First-principles data

According to MACE-MPA-0 (machine-learned potential), PbHgSSe (Cm) has an atomic volume of 29 Å³/atom.
According to r2SCAN, WPt2 (Immm) has a modulus of rigidity (G) of 148 GPa, an E of 384 GPa, a Poisson's coefficient ν of 0.30, a calculated density of 20.9 g/cm³, a bulk modulus (K) of 316 GPa and an A^U of 0.52.